Calculated properties

r2SCAN+rVV10 predicts that Rb3GaSe3 in C2/m has a formation energy of -1.26 eV per atom.
r²SCAN gives V4SiC3 in P63/mmc a formation energy of -0.56 eV per atom.
optPBE-vdW predicts that AuSb in P21/m has a formation energy of -0.02 eV per atom.
optB86b-vdW gives orthorhombic Sr2Ge in Pnma a formation energy of -0.61 eV per atom.
r²SCAN predicts that Rb2CuMgF6 in P4/mmm has a formation energy of -2.94 eV per atom.
r²SCAN gives Ta2CrAl3 in R-3m a formation energy of -0.27 eV per atom.
r²SCAN predicts that Rb2InNp3O12 in C2/m has a formation energy of -2.63 eV per atom.
r2SCAN+SOC predicts that ZrW2Si2 in P4/mbm has a formation energy of -0.21 eV per atom.
r2SCAN+rVV10 predicts that In2Po5 in C2/m has a formation energy of -0.21 eV per atom.
r²SCAN gives MgZr2Au6 in C2/m a formation energy of -0.59 eV per atom.
vdW-DF3-opt1 predicts that AgCd2AlS4 in I-42m has a formation energy of -0.79 eV per atom.
r²SCAN gives LaPd4CuIn2 in R-3m a formation energy of -0.59 eV per atom.